Computed values

BeSiAsP in Cc, monoclinic, Li_Be by the study of a defect (r2SCAN, against HSE06's band edges) → dopant's formation energy in mid-gap 0.98 eV